Computed values

formula, symmetry, functional, result
CdCo₂Ge₂, C2/m, SG4, unit cell volume (Z = 2) 146.8 Å³
PtSe₂TaTe₂, P2/m, PBE+D3(BJ), unit cell volume (Z = 1) 141.8 Å³
BaO₆Ru₂, F222, r2SCAN meta-GGA, unit cell volume 493.2 Å³; number of atoms in the cell 36; volume per atom 13.70 Å³
Na₂PtS₂, Cmc2₁, HSE06+D3, unit cell volume 372.4 Å³; number of atoms in the cell 20
F₈LuSrY, C2/c, r2SCAN meta-GGA, unit cell volume 570.9 Å³; number of atoms in the cell 44; volume per atom 12.98 Å³
matlockite-type BaClF, P4/nmm, PET-OMAD-S+D3(BJ) (machine-learned potential), unit cell volume (6 atoms) 131.7 Å³
AlCoPtTi, Pmmm, MACE-MPA-0 (machine-learned potential), unit cell volume 55.40 Å³; number of atoms in the cell 4; volume per atom 13.85 Å³
CdCl₃Fr, Pm-3m, HSE06 hybrid DFT, unit cell volume (Z = 1) 149.7 Å³
Co₂Fe₃NiSn₆, Cmmm, MACE-MPA-0 (machine-learned potential), unit cell volume 419.8 Å³; number of atoms in the cell 24; volume per atom 17.49 Å³
AgTlS, Pnma, DFT (PBEsol), unit cell volume 275.5 Å³; number of atoms in the cell 12
CrTa₂, I4/mmm, DFT-LDA, unit cell volume (6 atoms) 90.42 Å³
SbSmTe, P4/nmm, DFT (PBEsol), unit cell volume 169.9 Å³; number of atoms in the cell 6
C₂CrTi, P6₃/mmc, DFT (PBEsol), unit cell volume (8 atoms) 70.96 Å³
Hf₂N₇Ti₃Zr₂, R3m, DFT-LDA, unit cell volume (hexagonal axes) 437.9 Å³; number of formula units Z 3
wurtzite ZnSe, P63mc, MACE-MPA-0+D3(BJ) (machine-learned potential), unit cell volume (Z = 2) 91.68 Å³
Nb₂PtRu, P4/mmm, r2SCAN meta-GGA, unit cell volume (4 atoms) 63.72 Å³; volume per atom 15.93 Å³
AgNiF3, I4/mcm, r2SCAN meta-GGA, unit cell volume (20 atoms) 239.8 Å³
chalcopyrite AgFeSe2, I-42d, OFR2, unit cell volume 369.0 Å³; number of formula units Z 4
mixed-valence perovskite AuCsI₃, -, revPBE+D3, unit cell volume (20 atoms) 821.2 Å³
full-Heusler HfNi₂Sn, Fm-3m, DFT (PBEsol), unit cell volume 238.3 Å³; number of formula units Z 4
Ga2CS, R3m, MS2, unit cell volume (hexagonal axes) 196.6 Å³; number of formula units Z 3
C₂NiNp₂, I4/mmm, r2SCAN meta-GGA, unit cell volume (Z = 2) 152.4 Å³
Cl₂RbTl, Fd-3m, r2SCAN meta-GGA, unit cell volume 2223 Å³; number of atoms in the cell 64
Pt6AlSi2, P-62m, r2SCAN meta-GGA, unit cell volume 132.9 Å³; number of formula units Z 1